Computed values

* C₂H₁₄B₂N₂ (space group P2₁/c, no. 14): r2SCAN+rVV10 valence-band separation Ev1 − Ev2 0.00 eV
* Mg3CdZn4Si6As12S2 (space group P1), gap: own, wavelength: 589, thickness: 500: r2SCAN with independent particles and r2SCANh's gap, at 589 nm sub-direct-gap refractive index n(589 nm) 3.24, refractive-index anisotropy Δn at 589 nm (when below the direct energy gap) 0.064
* RuCuO₃F (space group P-1, no. 2): r²SCAN C11 253 GPa, C12 64.2 GPa, C13 66.2 GPa, C22 198 GPa, C23 61.5 GPa, C33 230 GPa
* Fe₄Bi₂O₉ (space group Pbam, no. 55): HSEsol calculated band gap Eg 3.49 eV [observed: band gap = 2.1 eV (approximate value)]
* Bi₂O₂Te (space group I4/mmm, no. 139), (101) surface, terminated by a half-occupied layer of Te, with O beneath: r²SCAN change in distance of the outermost Te atoms from the slab midplane on relaxation 0.10 Å
* SnYb₂ (space group P6₃/mmc, no. 194), (0001) surface, Yb-terminated, with YbSn beneath and, on the other side, YbSn-terminated, with Yb beneath: r²SCAN average surface energy 0.91 J m⁻², azimuthally averaged mean surface stress (tensile > 0) 0.7 N/m
* La₂SSe₂ (space group Cmcm, no. 63): DFT-LDA mean atomic volume 27.0 Å³/atom
* Mg₂BaS₃ (space group Immm, no. 71): r2SCAN+rVV10 magnetic moment per atom 0.00 μB/atom
* Bi₂Y₂O₇ (space group Fd-3m, no. 227): r²SCAN interband ε2 at 3 eV 1.1, interband ε2 at 5 eV 5.5
* AcCaKBr₆ (space group P-31c, no. 163): r2SCAN+rVV10 average K Bader charge 0.86 e, average Ca Bader charge 1.56 e, average Ac Bader charge 2.18 e, average Br Bader charge -0.77 e
* Zn2Ga6Sn (space group C2/m): r²SCAN interband ε2 at 0.5 eV 174, interband ε2 at 0.75 eV 104, interband ε2 at 1 eV 74, interband ε2 at 1.25 eV 73, interband ε2 at 1.5 eV 56, interband ε2 at 2 eV 30
* AlInCaTe₄ (space group P4/nbm, no. 125): GGA-PBEsol lowest optical phonon frequency at Γ (imaginary shown as negative) 53.07 1/cm
* AuAsS (space group Cm, no. 8): optB88-vdW (remark: doubtful) electronic density of states near the Fermi level (within about 0.2 eV) 0.440 states/eV per atom
* famatinite-type In₀.₂₅Ga₀.₇₅P: r²SCAN magnetic moment per atom 0.00 μB/atom
* V₄Bi₃YO₁₆ (space group C222, no. 21): r²SCAN formation energy from the elements -2.41 eV/atom
* LaCuHf2N4 (space group Cmcm), Cu on Hf's site, in equilibrium with the phases into which the crystal would decompose: r2SCAN with HSE06 band edges formation energy (charge -2, Fermi level at VBM) 3.89 eV, formation energy (charge -3, Fermi level at VBM) 4.75 eV
* Al₂CuTi (space group R-3m, no. 166): r²SCAN unit cell dimension a 2.829 Å, c-axis lattice parameter 52.29 Å, mass density 4.548 g/cm³, average nearest-neighbour interatomic distance 2.676 Å, shortest interatomic distance 2.558 Å
* AuLa₂Sb (space group Cmcm, no. 63): r2SCAN+rVV10 shortest Au–Au bond length 3.10 Å, distance between the nearest lanthanum and antimony atoms 3.15 Å
* Al₃CoCu₂ (space group P4/mmm, no. 123): GGA-PBEsol mean atomic volume 12.4 Å³/atom
* ordered Ta₀.₅Nb₀.₅Sn₂ (space group I422, no. 97), (110)-plane biaxial strain: +4.5%: r²SCAN strain perpendicular to the (110) plane -2.498 %
* Ca₂CuSe₄O₁₀Cl₂ (space group P-1, no. 2): r2SCAN+U mean atomic volume 16.5 Å³/atom
* ScSrSi₄N₇ (space group P6₃mc, no. 186), gap: G0W0, wavelength: 193, period: 100, width: 30, height: 150: Meep, on r2SCAN with the gap of G0W0@r2SCAN ER of the wire-grid polarizer (WGP) at 193 nm 19.8 dB, wire-grid polarizer transmittance at 193 nm 29 %
* NbLi₅O₅ (space group C2/c, no. 15): r²SCAN C46 14.1 GPa
* tetragonal Pb₂CsCl₅, (111) surface: r2SCAN+rVV10 surface energy 0.34 J m⁻²
* ScCuSrS₃ (space group Cmcm, no. 63), at 600 kelvin: r²SCAN phonon thermal conductivity along the a axis 2.1 W m-1 K-1, κ_lat (b axis) 1.1 W m-1 K-1, c-axis lattice thermal conductivity 1.2 W m-1 K-1
* Mg4P2O (space group I4/mmm): GGA-PBEsol compression modulus 88 GPa
* Sn₃InPd (space group C2/m, no. 12): r²SCAN 400–700 nm absorption cross section per volume of a sphere in water in the small-particle limit 9.3 μm²/μm³, 700–1350 nm absorption cross section per volume of a sphere in water in the small-particle limit 2.3 μm²/μm³
* SnCaLiN (space group I4mm, no. 107): r²SCAN calculated electronic band gap Eg with SOC included 0.00 eV
* CrK₃H₇ (space group Fmm2, no. 42): HSE calculated minimum vertical gap between the valence and conduction bands 4.64 eV
* Sn₂Mn₂Lu (space group I4/mmm, no. 139): HSE (remark: not the ground state) electronic density of states near the Fermi level (within about 0.2 eV) 0.520 states/eV per atom, largest local magnetic moment (spin contribution) 4.279 Bohr magnetons
* Sc₂LaO₂N (space group P-3m1, no. 164): r²SCAN unscreened Drude plasma frequency ħω_p 3.85 eV, unscreened plasma energy (minimum over polarisation directions) 2.93 eV, lowest plasmon energy 2.85 eV, transparency bandwidth above the plasmon resonance 0.00 eV, plasmonic FOM (−Re ε/Im ε) at 633 nm 1.7, solar absorptance αs (opaque) 39 %
* Ni₂Mn (space group Cmmm, no. 65): r²SCAN mass density 8.30 g/cm³, decomposition energy (negative if stable) 39 meV/atom, E_coh 4.37 eV/atom, density of states at the Fermi level 0.54 per eV per atom